DFT results

## InAl4BAs6 in P3m1, zinc substitutional on indium (ZnIn), 1 in 4
GGA-PBEsol results
remark: doubtful: the moment doesn't fit the electron count, so bands are partly filled on this k-mesh
net spin moment of the cell: 0.771 μB
largest spin moment on one atom: 0.048 μB

## Cs2PbCl2At2 in I4/mmm, neutral vacancy on the cesium sublattice (VCs), 35-atom cell
DFT-LDA results
remark: doubtful
net spin moment of the cell: 0.000 μB
largest spin moment on one atom: 0.000 μB

## GdCuO2 in P63/mmc, europium substitutional on gadolinium (EuGd), 1 in 8
r²SCAN results
net spin moment of the cell: 55 μB
largest spin moment on one atom: 6.741 μB

## Mg2GeSi2O8 in C2/m, neutral vacancy on the magnesium sublattice (VMg), 26-atom cell
GGA-PBEsol results
net spin moment of the cell: 2 μB
largest spin moment on one atom: 0.601 μB

## Lu2ScAlO6 in C2/m, neutral vacancy on the lutetium sublattice (VLu), 40-atom cell
r²SCAN results
net spin moment of the cell: 3 μB
largest spin moment on one atom: 0.754 μB

## HoBi2O4Cl in P4/mmm, scandium substitutional on holmium (ScHo), 1 in 4
r²SCAN results
net spin moment of the cell: 12 μB
largest spin moment on one atom: 3.966 μB

## K7TaAs4 in Pmn21, neutral vacancy on the arsenic sublattice (VAs) (6-fold site), 24-atom cell
PBE0 results
net spin moment of the cell: 1 μB
largest spin moment on one atom: 0.546 μB

## HfSnO4 in Pmmm, neutral Sn vacancy (site 2 of 2), 24-atom cell
optB86b-vdW results
net spin moment of the cell: 3.961 μB
largest spin moment on one atom: 0.513 μB

## SrCuW2O8 in P-1, lanthanum substitutional on strontium (LaSr), 1 in 4
r2SCAN+rVV10 results
net spin moment of the cell: 3 μB
largest spin moment on one atom: 0.604 μB

## α-PbO2-type TiO2, lutetium substitutional on titanium (LuTi), 1 in 16
DD-r2SCANH results
remark: doubtful
net spin moment of the cell: 0.500 μB
largest spin moment on one atom: 0.102 μB

## chalcopyrite AgAlSe2, germanium substitutional on aluminum (GeAl), 1 in 10
WC results
remark: doubtful: the moment doesn't fit the electron count, so bands are partly filled on this k-mesh
net spin moment of the cell: 0.865 μB
largest spin moment on one atom: 0.096 μB

## Ag6SiSO8 in I41/amd, niobium substitutional on silver (NbAg) (5-fold site), 1 in 12
r²SCAN results
remark: doubtful
net spin moment of the cell: 0.320 μB
largest spin moment on one atom: 0.345 μB

## Ba5Ta4O15 in P-3m1, H substituting for O (site 3 of 3), 1 in 15
TM results
remark: doubtful
net spin moment of the cell: 0.248 μB
largest spin moment on one atom: 0.102 μB

## K2AgCuTe2 in P-6m2, lead substitutional on silver (PbAg), 1 in 4
DFT-LDA results
remark: doubtful: the moment doesn't fit the electron count, so bands are partly filled on this k-mesh
net spin moment of the cell: 0.552 μB
largest spin moment on one atom: 0.307 μB

## GaSH in P1, phosphorus substitutional on sulfur (PS) (site 1 of 2), 1 in 8
r2SCAN+rVV10 results
net spin moment of the cell: 1 μB
largest spin moment on one atom: 0.293 μB

## Cs2LiMnH6 in P-3, neutral helium interstitial (He_{i}), 30-atom cell
PBEsol+SOC results
net spin moment of the cell: 6 μB
largest spin moment on one atom: 2.051 μB
largest orbital moment on one atom, in size: 0.015 μB